Q: What does r²SCAN give for Ag2CaMg4 (space group P42/mnm, no. 136)?
A: The number of electrons in occupied 4d states per Ag atom is 9.9 and the normalized first moment of the occupied Ag 4d projected density of states about E_F is -5.30 eV.

Task: estimate the r²SCAN result for BiO6Sr2Y (space group Fm-3m, no. 225).
Answer: number of electrons in occupied 2p states per O atom 5.1 and occupied O 2p band center relative to the valence band maximum -1.58 eV

Q: What does r²SCAN give for Fe4Ni3 (space group P-1, no. 2)?
A: The number of electrons in occupied 3d states per Fe atom is 6.7, the normalized first moment of the occupied Fe 3d projected density of states about E_F is -2.92 eV, the number of electrons in occupied 3d states per Ni atom is 8.8 and the normalized first moment of the occupied Ni 3d projected density of states about E_F is -2.34 eV.

Q: What does r2SCAN+rVV10 give for BrCl4In (space group C2/c, no. 15)?
A: The number of electrons in occupied 5s states per In atom is 0.8, the occupied In 5s band center relative to the valence band maximum is -6.55 eV, the number of electrons in occupied 5p states per In atom is 1.4, the number of electrons in occupied 4p states per Br atom is 4.9, the occupied Br 4p band center relative to the valence band maximum is -1.47 eV and the number of electrons in occupied 3p states per Cl atom is 5.3.

Task: estimate the r²SCAN result for La2Mg3Ag2 (space group C2/m).
Answer: number of electrons in occupied 5d states per La atom 2.6, normalized first moment of the occupied La 5d projected density of states about E_F -1.54 eV, number of electrons in occupied 4f states per La atom 0.1, normalized first moment of the occupied La 4f projected density of states about E_F -1.46 eV, number of electrons in occupied 4d states per Ag atom 9.8 and normalized first moment of the occupied Ag 4d projected density of states about E_F -5.41 eV

Q: What does r2SCAN+rVV10 give for O3Rb3SbSe (space group R3c, no. 161)?
A: The number of electrons in occupied 2p states per O atom is 5.1, the occupied O 2p band center relative to the valence band maximum is -1.34 eV, the number of electrons in occupied 4p states per Se atom is 4.9 and the occupied Se 4p band center relative to the valence band maximum is -0.66 eV.

Task: estimate the r²SCAN result for Ca4AlSi3 (space group Pmm2).
Answer: number of electrons in occupied 3p states per Al atom 2.9, normalized first moment of the occupied Al 3p projected density of states about E_F -1.98 eV, number of electrons in occupied 3p states per Si atom 3.7 and normalized first moment of the occupied Si 3p projected density of states about E_F -2.51 eV

Q: What does r²SCAN give for Ti2CrMn5B2 (space group P4/mbm)?
A: The number of electrons in occupied 3d states per Ti atom is 2.9, the normalized first moment of the occupied Ti 3d projected density of states about E_F is -2.07 eV, the number of electrons in occupied 3d states per Cr atom is 5.1, the normalized first moment of the occupied Cr 3d projected density of states about E_F is -2.79 eV, the number of electrons in occupied 3d states per Mn atom is 5.8 and the normalized first moment of the occupied Mn 3d projected density of states about E_F is -2.52 eV.

Task: estimate the r²SCAN result for Mg2N4ScU (space group P2/m, no. 10).
Answer: number of electrons in occupied 3d states per Sc atom 1.3, occupied Sc 3d band center relative to the valence band maximum -3.24 eV, number of electrons in occupied 6d states per U atom 1.9, occupied U 6d band center relative to the valence band maximum -4.19 eV, number of electrons in occupied 5f states per U atom 2.7 and occupied U 5f band center relative to the valence band maximum -1.63 eV

Q: What does r²SCAN give for HfP4Pd4TiZr (space group Pm, no. 6)?
A: The number of electrons in occupied 4d states per Pd atom is 9.2, the normalized first moment of the occupied Pd 4d projected density of states about E_F is -4.03 eV, the number of electrons in occupied 3p states per P atom is 3.8 and the normalized first moment of the occupied P 3p projected density of states about E_F is -4.34 eV.

Task: estimate the r²SCAN result for CoFe3 (space group Pmma, no. 51).
Answer: number of electrons in occupied 3d states per Fe atom 6.8, normalized first moment of the occupied Fe 3d projected density of states about E_F -2.51 eV, number of electrons in occupied 3d states per Co atom 7.7 and normalized first moment of the occupied Co 3d projected density of states about E_F -2.78 eV

Task: estimate the r2SCAN+U result for BaFe2LaO6 (space group Fm-3m, no. 225).
Answer: number of electrons in occupied 3d states per Fe atom 5.6, normalized first moment of the occupied Fe 3d projected density of states about E_F -6.39 eV, number of electrons in occupied 2p states per O atom 5.1 and normalized first moment of the occupied O 2p projected density of states about E_F -3.04 eV

Q: What does r2SCAN+U give for Al3Fe2O12Y3 garnet?
A: The number of electrons in occupied 4d states per Y atom is 1.1, the occupied Y 4d band center relative to the valence band maximum is -2.91 eV, the number of electrons in occupied 3d states per Fe atom is 5.6, the occupied Fe 3d band center relative to the valence band maximum is -5.47 eV, the number of electrons in occupied 3p states per Al atom is 0.7 and the occupied Al 3p band center relative to the valence band maximum is -3.38 eV.

Q: What does r²SCAN give for AsN2SbTi4 (space group P-6m2, no. 187)?
A: The number of electrons in occupied 3d states per Ti atom is 2.8, the normalized first moment of the occupied Ti 3d projected density of states about E_F is -2.67 eV, the number of electrons in occupied 5s states per Sb atom is 1.6, the normalized first moment of the occupied Sb 5s projected density of states about E_F is -10.26 eV, the number of electrons in occupied 5p states per Sb atom is 3.5 and the normalized first moment of the occupied Sb 5p projected density of states about E_F is -3.93 eV.

Q: What does r2SCAN+rVV10 give for CsKZrSe3 (space group C2/c)?
A: The number of electrons in occupied 5p states per Cs atom is 6.0, the occupied Cs 5p band center relative to the valence band maximum is -8.06 eV, the number of electrons in occupied 3p states per K atom is 6.0, the occupied K 3p band center relative to the valence band maximum is -13.38 eV, the number of electrons in occupied 4d states per Zr atom is 2.7 and the number of electrons in occupied 4p states per Se atom is 4.9.

Task: estimate the r²SCAN result for NdO12P4Rb (space group C2/c, no. 15).
Answer: number of electrons in occupied 2p states per O atom 5.0 and occupied O 2p band center relative to the valence band maximum -2.77 eV